Calculated properties

Co2GeTe5 (P2/m, no. 10) by r²SCAN+rVV10 -> enthalpy of formation -0.2 eV/atom
Pb3ZrTi2O9 (Cm, no. 8), niobium on the titanium site (Nb_Ti), Wyck. 2a, frac. coords. 0.31 0 0.82 by r²SCAN with HSE06 band edges (remark: further charges may be stable) -> number of unpaired electrons in the +1 charge state 0.00, number of unpaired electrons in the 0 charge state 1
crystalline NbRu deposited on amorphous HfSiO4, with 2 interfacial O atoms per nm² by r2SCAN meta-GGA (remark: a learned potential made the glass) -> workfunction of the detached gate metal 4.493 eV, W_sep (unrelaxed) 2.291 J/m²
FePt2Ni (P4/mmm, no. 123), under uniaxial strain of -2.25% in the [001] direction, other dimensions fixed by HSE06 hybrid DFT -> magnetic moment per atom 1.4 μ_B/atom